Calculated properties

PET-OMAD-S (machine-learned potential) predicts that MnWCoNi in Fmmm has a unit-cell volume (32 atoms) of 367.6 Å³.